When UAsS [P4/nmm] is calculated with PET-OMat-S (machine-learned potential), the cell volume (Z = 2) is 119.8 Å³.
We ran PET-MAD-S 1.6 (machine-learned potential) on Cu2MgCl4 [Aem2] and found that its unit-cell volume is 624.3 Å³ and its number of atoms in the cell is 28.